| crystal | space group | theory | result |
|---|---|---|---|
| ZrTiPt | Imma | r2SCAN meta-GGA | Ti NQCC (absolute value) 13.1 MHz; highest-frequency Ti NQR line 2.56 MHz |
| MgCo3B2 | P6/mmm | r2SCAN meta-GGA | Co NQCC (absolute value) 29.7 MHz; highest-frequency Co NQR line 6.34 MHz; EFG V_zz (B) -0.06 ×10²¹ V/m²; EFG asymmetry parameter η at the B site 0.00; B NQCC (absolute value) 0.055 MHz; highest-frequency B NQR line 0.027 MHz |
| C12H10CuIN4 | P-1 | r2SCAN+rVV10 | I NQCC (absolute value) 268 MHz; highest-frequency I NQR line 79.6 MHz |
| Sr2CoB10 | Pbam | r2SCAN meta-GGA | Co NQCC (absolute value) 110 MHz; highest-frequency Co NQR line 23.5 MHz |